{"formula": "Mn3Al2Sn", "sg": "P-3m1", "xc": "r²SCAN+SOC", "density of states N(E) averaged over approximately E_F ± 0.2 eV [states/eV per atom]": 0.575, "largest local magnetic moment (spin contribution) [Bohr magnetons]": 3.340, "maximum on-site orbital magnetic moment (absolute value) [Bohr magnetons]": 0.024}
{"formula": "TiCuZnAl", "sg": "Pmmm", "xc": "vdW-DF-C09", "density of states N(E) averaged over approximately E_F ± 0.2 eV [states/eV per atom]": 0.697, "average band velocity magnitude at E_F [10⁵ m/s]": 3.604}
{"formula": "MgYZn2Al", "sg": "I-4m2", "xc": "r²SCAN+SOC", "density of states N(E) averaged over approximately E_F ± 0.2 eV [states/eV per atom]": 0.395}
{"formula": "CrCoPt2", "sg": "P4/mmm", "case": "(001)-plane biaxial strain: +3%", "xc": "MGGAC", "density of states N(E) averaged over approximately E_F ± 0.2 eV [states/eV per atom]": 1.079, "average band velocity magnitude at E_F [10⁵ m/s]": 2.845, "spin polarization ratio near the Fermi energy [%]": -23.82, "largest local magnetic moment (spin contribution) [Bohr magnetons]": 3.122}